Computed values

formula; space group; method; result
full-Heusler Ni2MnSn; -; DFT-PBEsol; "unit-cell volume (16 atoms) 212.0 Å³; volume per atom 13.25 Å³"
Li2MnSnO4; P2/c; r2SCAN+U; volume of the conventional unit cell (Z = 2) 165.8 Å³